At the r²SCAN+rVV10 level, GaRh2Ba2 [R-3m, rhombohedral] shows a net magnetic moment of the monolayer of 0.49 μB per formula unit, a layer thickness between outermost atomic planes of 4.94 Å, a strain ε of the layer when freed from the bulk of 0.3 %, an interlayer spacing in the crystal of 9.44 Å and a shortest interlayer contact of 4.40 Å.